Task: estimate the LAK result for Au4Ta (No. 87).
Answer: volume of the conventional unit cell (Z = 2) 184.1 Å³

Q: What does HISS give for SrAs3 (No. 12)?
A: The volume of the conventional unit cell (Z = 4) is 411.6 Å³.

Q: What does DFT-r2SCAN give for CuMnLi14O9 (No. 143)?
A: The volume of the conventional unit cell (Z = 1) is 227.0 Å³.

Q: What does PET-OMat-S (machine-learned potential) give for Bi3Sr2K5 (No. 139)?
A: The volume of the conventional unit cell (20 atoms) is 907.7 Å³.

Q: What does r2SCAN+U give for MnRbCs2F6 (No. 139)?
A: The volume of the conventional unit cell is 392.6 Å³ and the number of atoms in the cell is 20.

Task: estimate the PET-OMat-S (machine-learned potential) result for AlAg (No. 59).
Answer: volume of the conventional unit cell 67.11 Å³, number of formula units Z 2 and volume per atom 16.78 Å³

Task: estimate the DFT-r2SCAN result for Ti6AlC2H (R3m).
Answer: volume of the conventional unit cell (hexagonal axes) 397.2 Å³ and number of atoms in the cell 30

Task: estimate the DFT-r2SCAN result for Hf3Zr3Ru4Ir2 (P4/mmm).
Answer: volume of the conventional unit cell 207.0 Å³ and number of formula units Z 1

Task: estimate the DFT-r2SCAN result for ZnHfPN (No. 166).
Answer: volume of the conventional unit cell (hexagonal axes) 356.6 Å³, number of formula units Z 6 and volume per atom 14.86 Å³

Task: estimate the SevenNet-0 (machine-learned potential) result for WTl3O3F3 (No. 146).
Answer: volume of the conventional unit cell (hexagonal axes, Z = 3) 600.0 Å³ and volume per atom 20.00 Å³

Task: estimate the r2SCANh result for Ca3PClIBr (No. 47).
Answer: volume of the conventional unit cell (7 atoms) 208.5 Å³

Q: What does DFT-PBEsol give for AlLuO3 (No. 194)?
A: The volume of the conventional unit cell is 113.0 Å³ and the number of atoms in the cell is 10.